[r2SCAN] Sc2Fe3Al (R-3m): distance between the nearest iron and aluminum atoms = 2.53 Å, minimum Fe–Fe interatomic distance = 2.53 Å, distance between the nearest scandium and iron atoms = 2.95 Å
[r2SCAN+rVV10] lead cerium gold telluride (PbCeAuTe3) (P21/m, #11): E above hull = 64 meV atom⁻¹, atomisation energy per atom = 3.99 eV/atom, mass per unit volume = 8.29 g/cm3, formation energy per atom including spin-orbit coupling = -0.818 eV/atom
[r2SCAN] MnIr3 (P4/mmm), +2.25% biaxial strain in the (110) plane, other dimensions held (remark: not the ground state): N(E) within ~0.4 eV of E_F = 0.979 states/eV per atom, maximum zone-centre vibrational frequency of the computational cell = 220.3 cm^-1, max. atomic spin moment m_s = 3.639 μ_B, E(ε) − E(0) = 28.48 meV atom⁻¹, average of the two in-plane principal stresses (tension taken as positive) = 13.60 GPa
[r2SCAN] hexagonal zinc telluride (P63mc, #186): ordinary refractive index = 2.754, refractive index n_c (E ∥ c) = 2.784; vs observed: ZnTe (F-43m): refractive index 2.76 (at 1240 nm, 298 K); ZnTe (zincblende, F-43m): refractive index 2.7 (300 K)
[r2SCAN] a-Ni–W–B (50 at.% Ni, 33 at.% W and 17 at.% B) (remark: a learned potential made the glass): dens. = 13.2 g/cm3
[a fit to the RPA's screening (on r2SCAN's bands)] post-aragonite strontium carbonate (Pmmn, #59): inverse range of the dielectric screening = 1.49 Å⁻¹
[r2SCAN] Y2VO4(AsO4) (I-4m2, #119): E_f = -3.0 eV/atom
[r2SCAN+rVV10] yttrium scandium selenide (Y2ScSe4) (Imma, #74): free-carrier plasma frequency = 3.46 eV, RMS Fermi velocity = 6.61 ×10⁵ m/s, figure of merit ρ_0λ = 27.3 ×10⁻¹⁶ Ω m², ħω_p,min = 3.14 eV, maximum Drude plasma frequency = 3.62 eV, ρ_0λ along the best axis = 25.4 ×10⁻¹⁶ Ω m²
[r2SCAN] yttrium palladium antimonide (Y2Pd6Sb3) (P-62m, #189): product of resistivity and electron mean free path along the least favourable axis = 25.8 ×10⁻¹⁶ Ω m²
[r2SCAN+rVV10] palladous bromide (C2/c, #15), at 300 K: median group speed of heat-carrying modes in the direction of poorest heat conduction = 0.89 km/s, median lifetime of the phonons responsible for heat conduction along the hardest heat-flow direction = 11 ps
[r2SCAN] rhenium technetium nitride (ReTc2N) (P-6m2, #187): unscreened free-carrier plasma energy ħω_p = 5.99 eV, lowest bare plasma energy over all polarisations = 5.29 eV, lowest bulk plasmon energy = 15.08 eV, solar absorptance α_s (opaque) = 43 %, VLT (10 nm film) = 14 %, hyperbolic window width = 0.00 eV
[r2SCAN+rVV10] RbTlGeOS2 (C2/m, #12): energy separation between the two highest valence bands = 0.01 eV
[r2SCAN] scandium bismuth telluride (Sc2BiTe) (C2/m, #12): V/N = 26 Å3/atom
[mBEEF] gamma-manganous sulfide, at 1 GPa (remark: not the ground state): computed band gap = 1.0 eV
[r2SCAN] molybdenum aluminum boride (MoAlB4) (Immm, #71): bulk modulus B = 255 GPa
[r2SCAN] Pb(N3)Br (Pnma, #62): Br 4p electron count per atom (filled states) = 5.4, occupied Br 4p band center relative to the valence band maximum = -1.78 eV
[r2SCAN+rVV10] BAs(111)B with a cubic C(111) overlayer: shortest distance across the interface = 1.61 Å
[r2SCAN] titanium aluminum tin carbide (Ti4AlSnC2) (P-6m2, #187), (11-20)-oriented surface, 6.2 Å film: mean nearest-neighbour (NN) spacing = 2.220 Å, slab thickness d between the centres of the outermost atoms = 5.120 Å, shortest interatomic contact = 1.986 Å
[r2SCAN] Nb-Pd compound Nb5Pd2 (I4/mmm, #139): volume-normalized absorption cross section of a small nanosphere in water (400–700 nm) = 11 μm²/μm³, volume-normalized absorption cross section of a small nanosphere in water (700–1350 nm) = 4.3 μm²/μm³
[r2SCAN] Ba2ScCmO6 (Fm-3m): Ba-site V_zz = -1.11 ×10²¹ V/m², quadrupole asymmetry parameter for barium = 0.00, Ba NQCC (absolute value) = 6.34 MHz, max. NQR freq. (Ba) = 3.17 MHz, Sc-site V_zz = 1.91 ×10²¹ V/m², quadrupole asymmetry parameter for scandium = 0.00
[BEEF-vdW] CuAl3As2Te2 (P-4m2, #115): E_f = -0.4 eV/atom
[HSE06] Mg4SSe2Te (I-42m): E_f = -1.3 eV/atom
[r2SCAN+rVV10] F-43m CdS(110) on Fd-3m Ge(110): barrier height for holes going from CdS to Ge = -1.69 eV; vs observed: the interface of Ge with CdS: valence band offset 1.73 eV (Ge's edge is the higher, no intralayer)
[r2SCAN] Y-Mg-Ni-Ga compound Y2MgNi4Ga3 (P-4m2, #115): PDOS(E_F) of yttrium 4d orbitals per eV per atom of Y = 0.76, PDOS(E_F) of nickel 3d orbitals per eV per atom of Ni = 0.50, PDOS(E_F) of gallium 4s orbitals per eV per atom of Ga = 0.055, PDOS(E_F) of gallium 4p orbitals per eV per atom of Ga = 0.50
[RPA+ on r2SCAN's orbitals] fluorite-type calcium difluoride, N(i) diffusion, q=-1, unpaired electrons: 2 (remark: this method missed its lab check): 3D migration barrier = 0.65 eV
[r2SCAN] copper magnesium chromium selenide (Cu3MgCr8Se16) (R3m, #160): average Bader volume per Cu atom = 15.1 Å3, average Bader volume per Mg atom = 6.6 Å3, average Bader volume per Cr atom = 10.6 Å3, average Bader volume per Se atom = 27.2 Å3
[r2SCAN+rVV10 shifted to the HSE06 gap] CaLa2Se4 (P2/m): principal refractive index at 589 nm (axis inclined 37° to c) = 2.57, n_b(589 nm) = 2.67, real part of the refractive index at 589 nm with the electric field 18° off the a axis = 2.72
[r2SCAN+rVV10] In2Sn3Bi2 (Pnnm): distance between the nearest indium and tin atoms = 3.05 Å, minimum Sn–Sn interatomic distance = 3.09 Å, distance between the nearest tin and bismuth atoms = 3.16 Å
[r2SCAN] Sr-Y-In compound SrYIn (P4/nmm, #129): ε_1 at 633 nm = 2.0, imaginary part of the dielectric constant at a wavelength of 633 nm = 11
[PBEsol] ZnRh7 (Fm-3m): V/N = 13 Å3/atom
[r2SCAN+rVV10] amorphous Ge25Ga8Te67 (remark: a learned potential made the glass; this method failed its lab check; its conductivities tend to be low): Allen-Feldman thermal conductivity at 600 K = 0.136 W/m·K
[r2SCAN] Mo-Pt-Ag compound MoPt2Ag (P4/mmm, #123): bulk modulus B = 206 GPa